DFT results

| compound | space group | case | functional | result |
|---|---|---|---|---|
| W2TiSiC4 | P3m1, no. 156 | (0001) in-plane biaxial strain of +2% | PBEsol | volume per atom 12.3 A^3/atom |
| AgTe2 | P63/mmc | - | r²SCAN+rVV10 | dNN(Te–Te) 2.72 Å; first-neighbor distance r(Ag–Te) 2.90 Å |
| CaMg5Sb4 | P-3m1, no. 164 | - | PET-MAD-S 1.6 (machine-learned potential) | min. optical phonon freq. at Γ (imag. as negative) 44.12 cm-1; isotropic average of the lattice thermal conductivity tensor at 300 K 1.251 W m⁻¹ K⁻¹; lattice thermal conductivity κ⊥ (normal to c) at 300 K 1.277 W m⁻¹ K⁻¹; κph ∥ c at 300 K 1.198 W m⁻¹ K⁻¹; κl,avg (300 K, no isotope scattering) 1.266 W m⁻¹ K⁻¹ |
| NdBO3 (neodymium orthoborate) | P-1, no. 2 | T = 300 K | r2SCAN | phonon thermal conductivity in the a direction inside one 100 nm grain 2.4 W m⁻¹ K⁻¹; intragranular κ_lat along the b axis (grain size 100 nm) 2.2 W m⁻¹ K⁻¹; intragranular κ_lat along the c axis (grain size 100 nm) 2.4 W m⁻¹ K⁻¹ |
| Ti2Ni | I4/mcm, no. 140 | - | r2SCAN | Ti 3d orbital occupancy per atom 2.9; Ti 3d-band center vs. EF (occupied states) -1.40 eV; Ni 3d orbital occupancy per atom 8.8; Ni 3d-band center vs. EF (occupied states) -2.68 eV |
| Hf5NiSb3 | P6_3/mcm, no. 193 | - | r2SCAN | Re(ε) at 633 nm 3.9; Im(ε) at 633 nm 21 |
| BaS3 (barium trisulfide) | P-42_1m, no. 113 | P_S, Wyckoff site 2c, atomic coordinates 0, 0.5, 0.21 | DD-RSH-CAM | E(+1/0) - E_VBM 0.84 eV; E_CBM - E(+1/0) 2.08 eV; E(0/-1) - E_VBM 1.29 eV; E_CBM - E(0/-1) 1.63 eV |
| BaFeSi3 | I4mm | (100) surface, 12.7 Å film | MACE-MPA-0 (machine-learned potential) | surface formation energy 0.85 J/m2 |
| GaIF | P-1, no. 2 | - | r²SCAN+SOC | spin splitting of the valence band 0.00 meV; valence-band spin-splitting constant 0.00 eV Å; magnitude of the conduction-band spin splitting 0.00 meV; spin-splitting parameter α of the conduction band 0.00 eV Å |
| cubic SrMn7O12 | - | (211) slab, O termination above SrMn (out of SrMn3), O, O and O and, on the other side, O termination above 2 Mn (out of SrMn3) and O | r2SCAN | average surface energy 1.33 J/m2; isotropic part of the mean tensile surface stress 1.2 N/m |
| (NH4)2VO(P2O7) | P4bm, no. 100 | - | r²SCAN+U+rVV10 shifted to the HSE06 gap | direct optical absorption onset E_onset at 1 μm⁻¹ 5.44 eV; computed absorption onset relative to the band gap 1.09 eV; direct optical absorption onset E_onset at 10 μm⁻¹ 7.20 eV; direct optical absorption coefficient α at λ = 589 nm 0.00 per μm; ideal solar cell efficiency for a 0.5 μm thick absorber with direct absorption only 0.0 % |
| RbInTe2 | I4/mcm, no. 140 | T = 300 K | r²SCAN+rVV10 | size of cubic forces relative to harmonic forces in per cent for classical thermal motion 23; percent of heat-carrying phonon scattering due to four-phonon processes 13; percentage contribution of tunneling to thermal conductivity 5 |
| Rb5Li6B11O22 | C2, no. 5 | - | r²SCANh | computed smallest direct gap 6.00 eV |
| double perovskite Ca3OsO6 | - | - | r2SCAN | n-type DOS effective mass 9.6 m₀; effective density of states at the conduction band edge at 300 K 7.5e+20 cm^-3; energy separation to the next conduction band of the same spin 0.00 eV; effective mass of a hole (m*h) 8.0 m₀; hole density-of-states effective mass 12 m₀; effective density of states at the valence band edge at 300 K 1.1e+21 cm^-3 |
| Pu4Sn3O4 | I4/mmm, no. 139 | - | r2SCAN | energy above hull (E_hull) 0.0 meV/atom; cohesive energy 5.38 eV/atom; theoretical density 10.15 g cm⁻³; formation energy per atom including spin-orbit coupling -2.279 eV/atom |
| YTaN2 | R-3m, no. 166 | - | r2SCAN | shear modulus μ 151 GPa; Young's modulus 378 GPa; Poisson ratio 0.25; theoretical density 10.2 g cm⁻³; B 253 GPa; universal anisotropy factor AU 0.48 |